Calculated properties

According to r2SCAN+rVV10, triclinic C₂₀H₃₄N₆NiO₄ (space group P1̄, no. 2) has a C44 of 8.9 GPa, a C55 of 15.3 GPa, a C66 of 9.0 GPa, a C14 of -1.4 GPa, a C15 of 1.9 GPa and a C16 of -1.3 GPa.
According to DFT-r2SCAN, Y3Mg3Rh2Ir (space group P-62m) has a C11 of 131 GPa, a C12 of 61.7 GPa, a C13 of 74.0 GPa, a C33 of 126 GPa and a C44 of 47.4 GPa.
According to HSE06+SOC, mobile holes (h⁺) in rhombohedral AlGeSe (space group R3̄m, no. 166) has a thermoelectric power at 900 K and a carrier density of 1e+18 cm⁻³ of 548 μV K⁻¹, a thermoelectric power at 900 K and a carrier density of 1e+19 cm⁻³ of 354 μV K⁻¹ and a thermoelectric power at 900 K and a carrier density of 1e+20 cm⁻³ of 180 μV K⁻¹.
According to r2SCANh+SOC, monoclinic Zn₂Y₂Cu₂As₃P (space group Cm, no. 8) (+2% biaxial strain parallel to (001)) has a volume per atom of 19 Å³/atom.
According to DFT-r2SCAN, rhombohedral Ba₂Pd₆SnP (space group R3̄m, no. 166) has a mean Bader charge on barium atoms of 1.34 e, a mean Bader charge on palladium atoms of -0.47 e, a mean Bader charge on tin atoms of 0.30 e and a mean Bader charge on phosphorus atoms of -0.18 e.
At the r2SCAN with HSE06 band edges level, Pb substituting for Bi in rhombohedral BiScO₃ (space group R3c, no. 161) shows an emission linewidth at 300 K for electron capture by the 0 charge state of 0.58 eV.
At the DFT-HSE06 level, t-ZrO₂ ([100], [001] shear strain component = +1.5%) shows an electron effective mass of 0.79 m0.
According to DFT (LDA), SnGeSe4 (space group C2/m) (+1.5% biaxial strain in the (100) plane, other dimensions held) has a calculated electronic band gap of 0.0 eV.
According to DFT-r2SCAN, tetragonal Sr₃Hg₂ (space group P4/mbm, no. 127) has a bulk modulus of 26 GPa.
At the r2SCAN+rVV10 with HSE06 band edges level, a Cd-on-In antisite defect in rhombohedral CdIn₄P₄Se (space group R3m, no. 160) (3a site, fractional coordinates 0, 0, 0.59, growth limit where the defect forms most readily) shows a formation energy (E_F = E_g/2) of 0.18 eV.
According to r2SCAN+rVV10 with HSE06 band edges, the 2D heterostructure CaFI/MoSi₂N₄ has a conduction band discontinuity ΔE_c (positive if higher in the top layer) of 1.77 eV.
According to r2SCAN+rVV10, triclinic C₁₂H₉ClN₄OS (space group P1̄, no. 2) has a m*_h (∥ [11̄0]) of 30 m0.
At the BEEF-vdW level, filled skutterudite PrFe₄P₁₂ shows a shear modulus (isotropic average) of 117 GPa, an orientation-averaged Young's modulus of 279 GPa, a Poisson coefficient ν in the isotropic approximation of 0.190, an elastic stiffness coefficient c11 of 313 GPa, an elastic stiffness coefficient c12 of 68.2 GPa and an elastic stiffness coefficient c13 of 68.2 GPa.
At the DFT-r2SCAN level, Ce4Co2Sn5 (space group C2/m) shows an E_f of -0.6 eV/atom.
At the r2SCAN+rVV10 level, cubic Si₃As₂S₃ (space group Fm3̄m, no. 225) shows a volume per atom of 31 Å³/atom.
At the DFT-r2SCAN level, cubic Cs₂SrRuO₆ (space group Fm3̄m, no. 225) (remark: doubtful) shows an E_f of -1.6 eV/atom.
According to DFT-r2SCAN, orthorhombic ScZnIn₂ (space group Cmcm, no. 63) has a Sc-3d N(E_F) per eV per Sc atom of 0.62, a Zn-3d N(E_F) per eV per Zn atom of 0.007, an In-5s N(E_F) per eV per In atom of 0.033 and an In-5p N(E_F) per eV per In atom of 0.20.
According to r2SCAN+rVV10 shifted to the HSE06 gap, monoclinic C₉H₅N₃ (space group P2₁/c, no. 14) has a principal refractive index at 589 nm (30° from a) of 1.54, a refractive index along the b axis at 589 nm of 2.25 and a refractive index at 32° from [001] at a wavelength of 589 nm of 2.34.
At the r2SCAN with HSE06 band edges level, O substituting for N in monoclinic Sr₅Ge₂N₆ (space group C2/c, no. 15) (Wyckoff position 8f (0.06, 0.46, 0.37), chemical potentials set by the host's decomposition products) shows a formation energy at the VBM for charge state +1 of -0.65 eV, a formation energy at the VBM for charge state 0 of 1.85 eV and a formation energy at the VBM for charge state -1 of 4.75 eV.
According to r2SCAN+U, Ba2CrO3F (space group P4/nmm) has an electron effective mass in the ab plane of 10 m0 and a m_e* along c of 18 m0.
According to r2SCAN-L, tetragonal TiNb₂Mn₃ (space group P4/mmm, no. 123) (+0.5% [100] uniaxial strain) has a N(E) within ~0.2 eV of E_F of 0.586 states/eV per atom, a near-E_F spin polarization of -39.35 % and a largest local magnetic moment (spin contribution) of 0.351 Bohr magnetons.
According to DFT-r2SCAN, monoclinic Fe₃N₂S (space group Cc, no. 9) has a max. atomic moment of 3.22 Bohr magnetons and a μ_0M of 0.00 T.
According to optB88-vdW, tetragonal Ru₆AlSi (space group P4/mmm, no. 123) has an E_f of 0.1 eV/atom.
At the DFT-r2SCAN level, Cd2ZnTe3 (space group Cc) (remark: signs depend on the cell's orientation) shows a frequency-doubling coefficient d33 of 72.8 pm/V, a frequency-doubling coefficient d11 of -53.3 pm/V, a frequency-doubling coefficient d12 of 52.4 pm/V, a frequency-doubling coefficient d32 of -37.3 pm/V, a frequency-doubling coefficient d31 of -36.8 pm/V and a frequency-doubling coefficient d13 of 0.81 pm/V.